First-principles data

Ir-Pt-Cu compound Ir3PtCu2 in P4mm by BEEF-vdW → conventional cell volume (6 atoms) 84.71 Å³, volume per atom 14.12 Å³
Zn4Te3O in P-43m by GGA-PBEsol → cell volume 184.4 Å³, number of atoms in the cell 8, volume per atom 23.06 Å³
SrCuO2 (strontium copper oxide) in Cmmm by GGA-PBEsol → conventional cell volume 103.4 Å³, number of formula units Z 2
SrGeF6 in R-3 by r2SCAN meta-GGA → cell volume (hexagonal axes) 353.4 Å³, number of atoms in the cell 24
La4ZnTe3 (lanthanum zinc telluride) in Pm-3m by r2SCAN+rVV10 → unit cell volume 264.8 Å³, number of atoms in the cell 8, volume per atom 33.10 Å³
cubic perovskite AgMgF3 by r2SCAN meta-GGA → volume of the unit cell (Z = 1) 59.80 Å³
In4Al2B2Sb3As5 in Amm2 by r2SCAN meta-GGA → unit cell volume (32 atoms) 801.8 Å³
RbZn2Cl5 (rubidium zinc chloride) in C2 by SOGGA → cell volume V (Z = 2) 434.5 Å³, volume per atom 27.16 Å³
Hf3CS3 in P2_1/m by r2SCAN meta-GGA → unit-cell volume (Z = 2) 247.4 Å³, volume per atom 17.67 Å³
BAlN2 in P-4m2 by PET-OMAD-S (machine-learned potential) → unit cell volume (4 atoms) 32.27 Å³
Ga4Ta3NbO16 (gallium tantalum niobium oxide) in I-42m by MACE-MPA-0 (machine-learned potential) → cell volume V 603.8 Å³, number of formula units Z 2
NbVSb4 (niobium vanadium antimonide) in Cm by r2SCAN meta-GGA → conventional cell volume (12 atoms) 263.2 Å³
beta-arsenic(III) telluride by rev-vdW-DF2 → volume of the unit cell (hexagonal axes, Z = 3) 422.1 Å³
Fe2IrSi (iron iridium silicide) in F-43m by r2SCAN meta-GGA → volume of the conventional unit cell 194.7 Å³, number of formula units Z 4
diiron arsenide in P4/nmm by r2SCANh → unit-cell volume 86.40 Å³, number of atoms in the cell 6
Au2CoSnS4 (gold cobalt tin sulfide) in I-42m by GGA-PBEsol → cell volume V (16 atoms) 334.8 Å³
CrWF6 (chromium tungsten fluoride) in R-3 by PET-OMat-S (machine-learned potential) → volume of the conventional unit cell (hexagonal axes, Z = 3) 369.6 Å³, volume per atom 15.40 Å³
Mg2SnPBr3 in P4/mmm by PBE+D3 → cell volume V (7 atoms) 182.2 Å³, volume per atom 26.03 Å³
In3GaTe2SeS in Cm by rev-vdW-DF2 → unit-cell volume 495.8 Å³, number of formula units Z 2
KFe(SO4)F in C2/c by r2SCAN+U → cell volume 1772 Å³, number of atoms in the cell 128
RbScSe2 (rubidium scandium selenide) in R-3m by vdW-DF → cell volume (hexagonal axes) 351.7 Å³, number of formula units Z 3
LaLuCu2O2S2 in P4mm by PBEsol+U → volume of the unit cell (8 atoms) 123.8 Å³
Al2BN3 in P2_1 by r2SCAN meta-GGA → cell volume V 228.0 Å³, number of formula units Z 4
La2Zn2SiGe in P-6m2 by PET-OMat-S (machine-learned potential) → unit cell volume 137.9 Å³, number of formula units Z 1, volume per atom 22.98 Å³